crystal; space group; theory; V/N [Å³/atom]
zirconium oxide (Zr₅O₂); C2/c; DFT-r2SCAN; 17.1
Mg₆NPAs₂; Fm3̄m; DFT-PBEsol; 17.9